DFT results

ScInSnCl6 (space group P312) by r2SCAN+rVV10 → volume of the unit cell 270.9 Å³, number of formula units Z 1, volume per atom 30.10 Å³
tetragonal La₄Ni₂Zn₂BC (space group I4/mmm) by SCAN+rVV10 → unit cell volume 428.4 Å³, number of atoms in the cell 20, volume per atom 21.42 Å³
trigonal GaTiTe₃Cl (space group P3̄m1) by r2SCAN+D4 → volume of the unit cell 356.9 Å³, number of formula units Z 2
wurtzite BeSe by PET-OMat-S+D3(BJ) (machine-learned potential) → unit-cell volume (4 atoms) 66.81 Å³